First-principles data

* Cu2Ag7 [I4/mmm]: r2SCAN states at the Fermi level per eV per atom of its element (Cu 3d) 0.083, states at the Fermi level per eV per atom of its element (Ag 4d) 0.040
* TmS [Fm-3m]: r2SCAN shear modulus 52 GPa, Young's modulus 134 GPa